Computed values

With PBEsol+DMFT, we obtain for tetragonal Hf4Ru5Zn (P4/mmm) (pressure: 15 GPa) an electronic specific-heat coefficient γ of 8.99 mJ/(mol K²).

Calculations on orthorhombic NbWMo4 (Cmmm) with PBEsol+DMFT yield an electronic specific-heat coefficient γ of 7.824 mJ/(mol K²).

Calculations on hexagonal NiNbP2 (P63/mmc) (at the lattice parameters of NiMoP2) with PBEsol+DMFT yield an electronic specific-heat coefficient γ of 3.912 mJ/(mol K²).

Calculations on tetragonal TiGe2 (I4/mmm) with PBEsol+DMFT yield an electronic specific-heat coefficient γ of 7.365 mJ/(mol K²).

With PBEsol+DMFT, we obtain for monoclinic WTiNb2O8 (Cm) an electronic specific-heat coefficient γ of 8.53 mJ/(mol K²).

With PBEsol+DMFT, we obtain for PtRhNiAl3 (P4mm) (-2.4% uniaxial strain along [110]) an electronic specific-heat coefficient γ of 4.458 mJ/(mol K²).

Calculations on oP10-CrB4 with PBEsol+DMFT yield an electronic specific-heat coefficient γ of 1.160 mJ/(mol K²).

Calculations on cubic IrRhZnSi (110) (F-43m) (4.2 Å thin film) with PBEsol+DMFT yield an electronic specific-heat coefficient γ of 6.712 mJ/(mol K²).

With PBEsol+DMFT, we obtain for Ba3CaTi4O10 (I4/mmm) (on the lattice of Ba3EuTi4O10) an electronic specific-heat coefficient γ of 32.53 mJ/(mol K²).

With PBEsol+DMFT, we obtain for hexagonal VTe2 (P63mc) an electronic specific-heat coefficient γ of 17.247 mJ/(mol K²).

With PBEsol+DMFT, we obtain for orthorhombic FeCoMn (Pnma) an electronic specific-heat coefficient γ of 14.331 mJ/(mol K²).

With PBEsol+DMFT, we obtain for Cr3Co (Pm-3n) (+1.6% uniaxial strain along [001], other dimensions held) an electronic specific-heat coefficient γ of 27.540 mJ/(mol K²).

Calculations on monoclinic Pd3Ni7 (C2/m) with PBEsol+DMFT yield an electronic specific-heat coefficient γ of 230.0 mJ/(mol K²).

With PBEsol+DMFT, we obtain for monoclinic RuBr3 (C2/m) an electronic specific-heat coefficient γ of 47.04 mJ/(mol K²).

Calculations on trigonal CoPt2Ni3 (P-3m1) with PBEsol+DMFT yield an electronic specific-heat coefficient γ of 135.78 mJ/(mol K²).

With PBEsol+DMFT, we obtain for ScRu2Si2 (I4/mmm) an electronic specific-heat coefficient γ of 6.390 mJ/(mol K²).

With PBEsol+DMFT, we obtain for monoclinic TiPt2Zn2 (C2/m) an electronic specific-heat coefficient γ of 7.805 mJ/(mol K²).

Calculations on tetragonal Pd2InTi (P4/mmm) with PBEsol+DMFT yield an electronic specific-heat coefficient γ of 6.500 mJ/(mol K²).

Calculations on orthorhombic V2TiReS8 (Pmm2) (Pmm2 ordered phase, 0% dissimilar pairs) with PBEsol+DMFT yield an electronic specific-heat coefficient γ of 28.10 mJ/(mol K²).

With PBEsol+DMFT, we obtain for hexagonal Hf2MoSe4Te2 (P-6m2) an electronic specific-heat coefficient γ of 4.608 mJ/(mol K²).

With PBEsol+DMFT, we obtain for monoclinic MnRu2Co3 (C2/m) an electronic specific-heat coefficient γ of 32.724 mJ/(mol K²).

With PBEsol+DMFT, we obtain for CoCu2Al3 (P-3m1) an electronic specific-heat coefficient γ of 4.758 mJ/(mol K²).

With PBEsol+DMFT, we obtain for SrMn2N3 (Cmcm) an electronic specific-heat coefficient γ of 13.842 mJ/(mol K²).

With PBEsol+DMFT, we obtain for tetragonal Au2AgNiIn2 (P-4m2) an electronic specific-heat coefficient γ of 12.288 mJ/(mol K²).